Simulation summary

Compound; Symmetry; Functional; Remark; Top optical phonon [cm⁻¹]
Heusler Co2GaHf; -; r2SCAN; without LO-TO splitting; 218
trigonal BiIrMgO6; #163; r2SCAN; without LO-TO splitting; 679